With r2SCAN meta-GGA, we obtain for the point defect C_O in monoclinic HfO2 (remark: the host may rearrange around C_O(+6); C_O(+6) may not be converged) a metastable trap level E_t − E_v (+6/+5) of 1.94 eV.